Calculated properties

Calculations on Rb3LiGe4 in Pnma with PET-OMat-S+D3(BJ) (machine-learned potential) yield a unit cell volume of 998.5 Å³ and a number of formula units Z of 4.
Calculations on TaAl in P63/mmc with SCAN yield a volume of the unit cell (Z = 2) of 67.01 Å³ and a volume per atom of 16.75 Å³.
With r2SCAN+rVV10, we obtain for La8Nb7VO32 in P2 a cell volume of 661.4 Å³ and a number of atoms in the cell of 48.
Calculations on PdAu2Ag2Sb in P-4m2 with DFT (LDA) yield a conventional cell volume (Z = 1) of 119.6 Å³.